Calculated properties

At the r²SCAN level, LaAm₄O₁₀B₃ [Cm, No. 8] shows a net moment of 1.56 μB per atom.

At the HSE06 level, Ag on Nb's site in Rb2AgNbS4 [Fddd] shows a transition level above valence band (+1/0) of 0.34 eV, a transition level below conduction band (+1/0) of 2.79 eV, a transition level above valence band (0/-1) of 1.34 eV, a transition level below conduction band (0/-1) of 1.79 eV, a transition level above valence band (-1/-2) of 2.39 eV and a transition level below conduction band (-1/-2) of 0.74 eV.

According to r²SCAN, BeNaAs [P6₃/mmc, No. 194] (600 K) has a median speed (heat carriers along the best direction) of 2.7 km/s and a median lifetime (heat carriers along the best direction) of 3.5 ps.

According to r²SCAN+rVV10, SrAlSiN3 [P21] has a volume of 12.2 Å³ per atom.

According to HSE06, SrInNbO5 [C2/c] has an electronic permittivity of 3.97, a refractive index of 1.99, a birefringence of 0.074, a reflectance below the gap of 0.110 and an electronic polarisability of 14.2 Å³ per formula unit.

At the r²SCAN level, ordered In₀.₇₅Al₁.₂₅O₃ [Ia3̄d, No. 230] shows a highest phonon frequency of 900 cm-1, a mean phonon frequency of 426 cm-1, a Debye temperature of the mean phonon frequency of 817 K, a widest phonon gap of 56 cm-1, a zero point energy of 79.2 meV/atom and an isochoric specific heat at 298 K of 0.520 J/(g K).

According to r²SCAN, a neutral chromium monovacancy in TaCrCa₂O₆ [C2/m, No. 12] (40-atom supercell) (remark: not the ground state) has a net spin moment of the cell of 6 μB and a largest spin moment on one atom of 2.048 μB.

At the r²SCAN level, Ni₉VSc₂ [P4/mmm, No. 123] shows a wavelength (dip in reflectance) of 690 nm and a reflectance (dip in reflectance) of 60 %.

At the PET-OMat-S (machine-learned potential) level, Ru2Co3Cu5 [P-6m2] shows a shear modulus (Hill average) of 77.22 GPa, a Young's modulus (Hill average) of 200.3 GPa, an elastic constant C11 of 286.7 GPa, an elastic constant C12 of 119.2 GPa, an elastic constant C13 of 95.25 GPa and an elastic constant C33 of 288.3 GPa.

According to r²SCAN+rVV10 with HSE06 band edges, H vacancy in C9H6CrO3 [P21/m] (site 4f at 0.47 0.14 0.86, in equilibrium with the phases into which the crystal would decompose) (remark: further charges may be stable) has a formation energy with Fermi level in mid gap of 2.36 eV.

According to r²SCAN+U, VMgCaF₆ [P3̄1c, No. 163] has a net moment of 0.33 μB per atom.

At the Boltzmann equation in r²SCAN+rVV10 level, ordered MgTe₀.₈S₀.₂ [I4̄m2, No. 119] shows a share of the lattice thermal conductivity that is tunnelling between modes at 300 K by the Boltzmann equation in r2SCAN of 1.29 %, a ratio of the best direction's lattice thermal conductivity to the worst's at 300 K by the Boltzmann equation in r2SCAN of 1.54, a lattice thermal conductivity in its worst direction at 300 K by the Boltzmann equation in r2SCAN of 5.59 W/(m K), a mean width of the phonons, as a share of their frequency, at 300 K by the Boltzmann equation in r2SCAN of 0.91 % and a mean lattice thermal conductivity at 300 K by the Boltzmann equation in r2SCAN of 7.62 W/(m K).

At the r²SCAN level, IrTiSr₃O₇ [I4mm, No. 107] shows a states at the Fermi level per eV per atom of its element (Sr 4d) of 0.022, a states at the Fermi level per eV per atom of its element (Ti 3d) of 0.004, a states at the Fermi level per eV per atom of its element (Ir 5d) of 1.09 and a states at the Fermi level per eV per atom of its element (O 2p) of 0.10.

At the r²SCAN level, the (001) surface of Ba2TaN3 [C2/c] (ending in N over Ba, from the bulk band edges) shows a surface ionization energy of 3.96 eV.

According to HSE06, a random alloy of Co0.75Zn0.25PtF6 [R-3] has a theoretical band gap of 3.45 eV.

At the HSE06 level, a complex of oxygen at an interstitial site and a germanium-for-silicon substitution in 4H-SiC [P6₃mc, No. 186] shows a binding energy (positive if they attract) (Ge_Si(0) + O_i(+1) → Ge_Si–O_i(+1)) of -0.22 eV, a binding energy (positive if they attract) (Ge_Si(0) + O_i(0) → Ge_Si–O_i(0)) of -0.11 eV and a binding energy (positive if they attract) (Ge_Si(0) + O_i(-2) → Ge_Si–O_i(-2)) of -0.12 eV.

At the r²SCAN+rVV10 level, SnCdAg₂Te₄ [I4̄2m, No. 121] shows a field gradient Vzz (Ag) of -1.67 ×10²¹ V/m², a field gradient's asymmetry (Ag) of 0.00, a field gradient Vzz (Cd) of 1.96 ×10²¹ V/m², a field gradient's asymmetry (Cd) of 0.00, a field gradient Vzz (Sn) of 0.53 ×10²¹ V/m² and a field gradient's asymmetry (Sn) of 0.00.

According to MACE-MPA-0+D3(BJ) (machine-learned potential), Bi₂CaO₄ [Fd3̄m, No. 227] has a volume of 17.6 Å³ per atom.

At the r²SCAN+rVV10 level, the (100) surface plane of Ag₃Ge₅P₆ [I4̄3m, No. 217] shows a surface energy of 1.24 J/m².

At the r²SCAN+U level, Zn2Co3O8 [P63mc] shows a mean Bader basin volume (Zn) of 9.4 Å³, a mean Bader basin volume (Co) of 6.7 Å³ and a mean Bader basin volume (O) of 11.0 Å³.

According to r²SCAN+rVV10, Cu(001) on ZrO2-ended BaZrO3(001) (cubic perovskite structure) (remark: this method failed a lab check: a work of adhesion's change between two substrates) has a work of separation of 1.14 J/m², a work of adhesion (at most twice the metal's surface energy) of 1.14 J/m² and a contact angle of 116 degrees.

At the r²SCAN level, Nb₂BaO₆ [Pmma, No. 51] shows a quadrupole coupling size (Nb) of 60.8 MHz and a highest NQR line (Nb) of 10.1 MHz.

According to r²SCAN shifted to the HSE06 gap, HgK₃Cs₃F₈ [R3̄m, No. 166] has a refractive index at 589 nm (across c) of 1.49 and a refractive index at 589 nm (along c) of 1.48.

At the r²SCAN level, PtCa₂O₄ [Pbam, No. 55] (300 K) shows a median speed (heat carriers along the best direction) of 2.9 km/s and a median lifetime (heat carriers along the best direction) of 10 ps.

According to r²SCAN+rVV10, GaSiAsS [P3m1, No. 156] has a gap slope with pressure of -326 meV/GPa, a theoretical gap slope with log volume of 8.21 eV and a hydrostatic bulk modulus of 25.2 GPa.

At the r²SCAN+rVV10 level, Cd(0001) on ZrO2(100) (polar orthorhombic hafnia structure) shows a spacing of 2.57 Å.

According to r²SCAN+U, Fr3NpCl6 [C2/m] has an energy above hull of 0.0 meV/atom and a density of 4.41 g/cm³.

According to r²SCAN, Co₃Sc₂Si [R3̄m, No. 166] has a resistivity times mean free path along worst axis of 20.0 ×10⁻¹⁶ Ω m² and a spin polarisation of current of 78 %.

According to r²SCAN+D3(BJ), InPdF₆ [C2/m, No. 12] (remark: doubtful: a missing or small moment may come from starting with too little spin, or none) has a density of states within about 0.4 eV of the Fermi level of 0.381 states/eV per atom.

According to r²SCAN, ordered Ba₀.₅Ca₀.₅AgSn [C2, No. 5] has a mean distance from Ca to its 12 nearest neighbours of 3.455 Å.

According to r²SCAN+rVV10, BiAgSeS [P6₃mc, No. 186] has an energy above hull of 24 meV/atom, a cohesive energy of 3.18 eV/atom, a density of 6.89 g/cm³ and a formation energy with spin-orbit coupling of -0.231 eV/atom.

According to r²SCAN, Ni2Ir [I4/mmm] has an electrons per atom (filled shells, Ni 3d) of 8.7, a band centre from the Fermi level (filled shells, Ni 3d) of -2.31 eV, an electrons per atom (filled shells, Ir 5d) of 8.0 and a band centre from the Fermi level (filled shells, Ir 5d) of -3.68 eV.